DFT results

| crystal | space group | theory | result |
|---|---|---|---|
| monoclinic Ni₃Li₂O₅ | C2/m, no. 12 | r2SCAN+U | total magnetic moment per formula unit 2.0 Bohr magnetons |
| orthorhombic CuC₅ | Cmmm, no. 65 | r2SCAN+rVV10 | total magnetic moment per formula unit 0.00 μB |
| tetragonal IrMnBaAs₂ | I4̄m2, no. 119 | r²SCAN | magnetic moment per formula unit 0.00 μB |
| monoclinic Mo₂Gd₂C₂N | C2/m, no. 12 | r²SCAN | net magnetic moment 0.00 μB/formula unit |